We ran MACE-MPA-0+D3(BJ) (machine-learned potential) on CsLi₂AsO₄ in I-42m, No. 121 and found that its cell volume is 236.8 Å³, its number of formula units Z is 2 and its volume per atom is 14.80 Å³.